formula  symmetry  system  functional  remark  result
alpha-SnS  Pnma  Sn on S's site  r²SCAN+rVV10 with HSE06 band edges  further charges may be stable  photoluminescence linewidth at 300 K for recombination of a valence-band hole with the defect in charge state -1 0.26 eV
yttrium zinc telluride (Y2Zn2Te)  #187  -  hybrid DFT (HSE06)  -  bulk modulus 64 GPa
CaZnGa intermetallic  #62  -  DFT (r2SCAN)  -  volume-normalized absorption cross section of a small nanosphere in water (400–700 nm) 16 μm²/μm³; volume-normalized absorption cross section of a small nanosphere in water (700–1350 nm) 5.6 μm²/μm³
LaRhGa6  P4/mmm  -  DFT (r2SCAN)  -  g(EF) 0.31 per eV per atom
cerium rhodium lead hydride (CeRhPbH2)  #194  -  DFT (r2SCAN)  -  theoretical E_gap 0.00 eV
GaSb/Hg0.1875Cd0.8125S0.75Te0.25, strained to GaSb (110)  -  -  HSE06 + spin-orbit coupling  -  valence band offset ΔEv (positive if lower in Hg0.1875Cd0.8125S0.75Te0.25) 1.248 eV; theoretical band gap of GaSb 0.593 eV; theoretical band gap of Hg0.1875Cd0.8125S0.75Te0.25 1.065 eV
copper rhodium selenide (CuRh2Se4)  #12  -  DFT (r2SCAN)  -  occupation n_3d per Cu atom 9.7; EF-referenced center of mass of the occupied Cu 3d partial DOS -2.55 eV; occupation n_4d per Rh atom 8.0; EF-referenced center of mass of the occupied Rh 4d partial DOS -2.69 eV; occupation n_4p per Se atom 4.3; EF-referenced center of mass of the occupied Se 4p partial DOS -3.74 eV
In2SnS  I-42d  +2.25% uniaxial strain along [110]  DFT (r2SCAN)  -  average strain perpendicular to the loading direction -0.645 %
film of ZnGa2O4(100) on AgCl(100)  -  -  r²SCAN+rVV10  -  shortest distance across the interface 2.09 Å
CaSeO4  P2/c  -  DD-r²SCANH with spin-orbit coupling  -  theoretical E_gap 4.50 eV
NaSr3SbO6  #167  -  DFT (r2SCAN)  -  main component Vzz of the EFG tensor at Na -1.26 ×10²¹ V/m²; ηQ(Na) 0.00; magnitude of the Na quadrupole coupling constant 3.17 MHz; highest nuclear quadrupole resonance frequency of sodium 1.59 MHz; main component Vzz of the EFG tensor at Sr -5.88 ×10²¹ V/m²; ηQ(Sr) 0.08
2H-WS2  #194  +1.12% shear strain between [11-20] and [0001]  HSE06+D3  -  minimum optical phonon frequency ω_min at the Γ point (imaginary modes negative) 20.98 cm^-1
Cu2Ga2SeTe3  #5  -3.6% biaxial strain in the (001) plane  DD-r²SCANH  -  theoretical E_gap 1.28 eV
zinc iron fluoride (ZnFeF4)  #65  -  r²SCAN+U  -  formation energy -2.56 eV atom⁻¹
B3N2P  #119  at 20 GPa  DFT-PBEsol  -  minimum optical phonon frequency ω_min at the Γ point (imaginary modes negative) 347.3 cm^-1; mean phonon thermal conductivity κph at a temperature of 300 K 336.9 W m⁻¹ K⁻¹; κ_lat ⊥ c at 300 K 376.1 W m⁻¹ K⁻¹; isotropic average of the lattice thermal conductivity tensor at 300 K in the absence of isotopic disorder 378.3 W m⁻¹ K⁻¹
WTeSe  #164  -  hybrid DFT (HSE06)  -  theoretical E_gap 0.85 eV